Computed values

compound; space group; method; cell volume (6 atoms) [Å³]
HfPt2; I4/mmm; r2SCAN meta-GGA; 103.0